Simulation summary

[r²SCAN+rVV10] S (sulphur) in Fddd: dNN(S–S) = 2.05 Å
[r²SCAN+U] Cu3NiO9P2 in P2_1/c: P–O nearest-neighbor distance = 1.52 Å, Cu–O nearest-neighbor distance = 1.89 Å, Ni–O nearest-neighbor distance = 2.02 Å
[r2SCAN] Al3ScZr5 in P6_3/mcm: Zr–Al nearest-neighbor distance = 2.81 Å, dNN(Sc–Sc) = 2.97 Å, dNN(Zr–Zr) = 2.97 Å
[r2SCAN] Nb2V9Zr in R-3m: dNN(V–V) = 2.44 Å, Nb–V nearest-neighbor distance = 2.86 Å, Zr–V nearest-neighbor distance = 3.01 Å
[r2SCAN] O3-sodium titanium disulfide: Ti–S nearest-neighbor distance = 2.50 Å, Na–S nearest-neighbor distance = 2.81 Å
[r2SCAN] Ba2BrH2IO2 in P3m1: O–H nearest-neighbor distance = 0.97 Å, Ba–O nearest-neighbor distance = 2.68 Å, H–Br nearest-neighbor distance = 3.12 Å, H–I nearest-neighbor distance = 3.25 Å
[r2SCAN] AgBe2F6Rb in C2/c: Be–F nearest-neighbor distance = 1.51 Å, Ag–F nearest-neighbor distance = 2.45 Å, Rb–F nearest-neighbor distance = 2.78 Å
[r2SCAN] Fe17Mn12 in I-43m: dNN(Mn–Mn) = 2.29 Å, Mn–Fe nearest-neighbor distance = 2.41 Å, dNN(Fe–Fe) = 2.54 Å
[r²SCAN+rVV10] Ag2CdGeTe4 in I-4: Ge–Te nearest-neighbor distance = 2.61 Å, Ag–Te nearest-neighbor distance = 2.75 Å, Cd–Te nearest-neighbor distance = 2.81 Å
[r²SCAN+rVV10] Ga2RaTe4 in I422: Ga–Te nearest-neighbor distance = 2.64 Å, Ra–Te nearest-neighbor distance = 3.65 Å
[r2SCAN] YP3O9 (yttrium metaphosphate) in C222_1: P–O nearest-neighbor distance = 1.48 Å, Y–O nearest-neighbor distance = 2.28 Å
[r2SCAN] Ca2LuReO6 in P21/c: Re–O nearest-neighbor distance = 1.95 Å, Lu–O nearest-neighbor distance = 2.16 Å, Ca–O nearest-neighbor distance = 2.34 Å